DFT results

Calculations on monoclinic barium zinc oxide Ba2ZnO3 [C2/c, no. 15] with r²SCAN yield a Frohlich mass (hole) of 4.3 m0 and an electron Fröhlich mass of 0.38 m0. With MS0, we obtain for CsCu3SSe [P3m1] a ΔHf of -0.51 eV atom⁻¹. With r2SCAN+rVV10 with HSE06 band edges, we obtain for Pm-3n Nb3Te(110) on an Ia-3 Dy2O3(110) substrate (remark: this method failed a lab check: a barrier's change between two metals on one substrate; 4f levels left out) an n-type SBH of 1.24 eV and a p-type SBH of 4.25 eV. Calculations on tetragonal yttrium scandium antimonide YScSb [I4/mmm, no. 139] with r2SCAN+rVV10 yield an occupation n_4d per Y atom of 2.2, an occupied Y 4d band center relative to the Fermi level of -2.07 eV, an occupation n_3d per Sc atom of 1.9, an occupied Sc 3d band center relative to the Fermi level of -1.35 eV, an occupation n_5s per Sb atom of 1.5 and an occupied Sb 5s band center relative to the Fermi level of -10.08 eV. Calculations on triclinic ClFeO2Sb [P1, no. 1] with r2SCAN+U+rVV10 yield a mean Bader effective charge QB of Fe of 1.45 e, a mean Bader effective charge QB of Sb of 1.94 e, a mean Bader effective charge QB of O of -1.32 e and a mean Bader effective charge QB of Cl of -0.75 e. With LDA, we obtain for trigonal Ca2Cl2Te [P-3m1, no. 164] an incompressibility of 48 GPa. With r²SCAN, we obtain for cubic intermetallic Y2PdGa6 [Fm-3m, no. 225] a plasma energy of 4.18 eV, a root mean square (RMS) electron velocity on the Fermi surface of 7.12 ×10⁵ m/s and a resistivity–mean free path product (ρλ) of 21.2 ×10⁻¹⁶ Ω m². Calculations on the (100) surface of CsSrCl3 [P4/mbm] (11.6 Å film) with r²SCAN yield an E_vac − E_VBM of 7.08 eV. Calculations on Cl on O's site in Ca6HfO8 [Fm-3m] (site 24e at 0.22 0 0, in the growth that favours it most) with r2SCAN with HSE06 band edges (remark: further charges may be stable) yield a formation energy for EF in the middle of the band gap of -0.16 eV. With r²SCAN, we obtain for monoclinic lithium ruthenium oxide Li2RuO3 [C2/m, no. 12] a ΔHf of -1.71 eV atom⁻¹. Calculations on rhombohedral CuS3Sb [R-3, no. 148] with HSE06 + spin-orbit coupling yield a Seebeck coefficient S of the undoped material at 600 K of -348 μV/K and a Seebeck coefficient S of the undoped material at 900 K of -144 μV/K. Calculations on NdAu2In [Fm-3m] with r²SCAN yield an occupation n_5d per Nd atom of 2.4, an occupied Nd 5d band center relative to the Fermi level of -2.85 eV, an occupation n_5d per Au atom of 9.6, an occupied Au 5d band center relative to the Fermi level of -4.61 eV, an occupation n_5s per In atom of 1.3 and an occupied In 5s band center relative to the Fermi level of -5.62 eV. Calculations on monoclinic ordered BeSnAs1.5P0.5(1 1 -1) surface [C2, no. 5] with band alignment in G0W0 (on r2SCAN's bands) yield a surface G0W0 ionization potential of 5.79 eV and an electron affinity χ of the lowest-energy surface from G_0W_0 of 4.25 eV. With r2SCAN+rVV10 shifted to the HSE06 gap, we obtain for orthorhombic rubidium potassium arsenide RbKAs3 [Fmmm, no. 69] a refractive index n along [100] at λ = 589 nm of 1.40, a refractive index nb at 589 nm of 1.92 and a refractive index along the c axis at 589 nm of 0.16. With GGA-PBE, we obtain for Bi2CdS4 [C2/m] a volume per atom of 25.7 Å3/atom. Calculations on a Sr–Sr defect pair (Sr_Hf–Sr_Hf) in ordered Hf0.5Zr0.5O2 [Pc, no. 7] (chemically ordered alloy) with HSE06 (remark: Sr_Hf–Sr_Hf(-4) can rearrange into a lower defect) yield a binding energy Eb (Fermi level in the middle of the gap, isolated defects minus complex) of -0.70 eV and a binding energy Eb (Fermi level at the conduction band minimum, isolated defects minus complex) of -0.70 eV.